Simulation summary

Task: estimate the r²SCAN result for LaNi2Al (Pmma).
Answer: number of electrons in occupied 3p states per Al atom 2.2 and EF-referenced center of mass of the occupied Al 3p partial DOS -2.48 eV